formula & functional & remark & high-frequency relative permittivity (ε$_{∞}$) & zero-frequency dielectric constant \\
\hline
amorphous SiBaAlBO$_{x}$N$_{y}$ (Si:Ba:Al:B = 84:6:5:5, O:N = 59:41) & r2SCAN+rVV10 & a learned potential made the glass & 2.94 & 6.70 \\
amorphous Ge$_{0.18}$Sb$_{0.19}$Te$_{0.18}$Se$_{0.45}$ & r2SCAN+rVV10 & a learned potential made the glass & 10.2 & 21.5 \\
amorphous Si$_{0.12}$Sb$_{0.19}$Te$_{0.28}$Se$_{0.41}$ & r2SCAN+rVV10 & a learned potential made the glass & 10.1 & 24.7 \\
amorphous Hf$_{0.48}$Nb$_{0.22}$La$_{0.2}$Ti$_{0.1}$O$_{2.01}$ & r2SCAN+rVV10 & a learned potential made the glass & 4.55 & 23.9 \\
amorphous In$_{0.13}$Ge$_{0.15}$Se$_{0.72}$ & r2SCAN+rVV10 & a learned potential made the glass & 7.10 & 12.9 \\
amorphous SiYO$_{x}$N$_{y}$ (Si:Y = 91:9, O:N = 83:17) & r2SCAN+rVV10 & a learned potential made the glass & 2.60 & 5.62 \\
amorphous Hf$_{0.35}$La$_{0.25}$Y$_{0.25}$Ti$_{0.15}$O$_{1.75}$ & r2SCAN+rVV10 & a learned potential made the glass & 4.33 & 21.7 \\
amorphous SiLaO$_{x}$N$_{y}$ (Si:La = 65:35, O:N = 45:55) & r2SCAN+rVV10 & a learned potential made the glass & 4.10 & 14.7 \\
amorphous AlBaSiO$_{x}$N$_{y}$ (Al:Ba:Si = 62:20:18, O:N = 66:34) & r2SCAN+rVV10 & a learned potential made the glass & 3.34 & 10.4 \\
amorphous In70Zn20Sn10 oxide & r2SCAN+rVV10 & a learned potential made the glass & 4.49 & 14.4 \\
amorphous Ga$_{0.3}$Ge$_{0.3}$W$_{0.2}$Zn$_{0.2}$O$_{1.85}$ & r2SCAN+rVV10 & a learned potential made the glass & 3.34 & 8.95 \\
aluminum magnesium yttrium oxynitride glass (Mg/(Al+Mg+Y) = 0.29, Y/(Al+Mg+Y) = 0.2, N/(N+O) = 0.11) & r2SCAN+rVV10 & a learned potential made the glass & 3.23 & 11.9 \\
amorphous Sn63In29Ga8 oxide & r2SCAN+rVV10 & a learned potential made the glass & 4.33 & 15.1 \\
amorphous Ta$_{0.69}$Zr$_{0.31}$O$_{2.345}$ & r2SCAN+rVV10 & a learned potential made the glass & 4.43 & 20.4 \\
amorphous Ti92Pb8 oxide & r2SCAN+rVV10 & a learned potential made the glass & 5.62 & 34.3 \\
amorphous HfAlO$_{x}$N$_{y}$ (Hf:Al = 57:43, O:N = 79:21) & r2SCAN+rVV10 & a learned potential made the glass & 4.29 & 17.7 \\
amorphous In$_{0.83}$Si$_{0.17}$O$_{1.585}$ & r2SCAN+rVV10 & a learned potential made the glass & 4.05 & 14.6 \\
amorphous Ge$_{0.6}$Bi$_{0.34}$Si$_{0.06}$O$_{1.83}$ & r2SCAN+rVV10 & a learned potential made the glass & 3.62 & 13.2 \\
a-Si13.4B13.1Al10.8O62.7 & r2SCAN+rVV10 & a learned potential made the glass & 2.29 & 4.68 \\
amorphous Ge$_{0.33}$Te$_{0.47}$Se$_{0.2}$ & r2SCAN+rVV10 & a learned potential made the glass & 12.0 & 18.0 \\
amorphous Si58Ba26Zr16 oxide & r2SCAN+rVV10 & a learned potential made the glass & 2.82 & 9.46 \\
amorphous SiBAlO$_{x}$N$_{y}$ (Si:B:Al = 70:24:6, O:N = 83:17) & r2SCAN+rVV10 & a learned potential made the glass; the cells have voids & 2.46 & 4.54 \\
amorphous As$_{0.35}$Te$_{0.53}$S$_{0.12}$ & r2SCAN+rVV10 & a learned potential made the glass & 14.5 & 29.7 \\
amorphous Hf$_{0.92}$Si$_{0.08}$O$_{2}$ & r2SCAN+rVV10 & a learned potential made the glass & 4.16 & 18.0 \\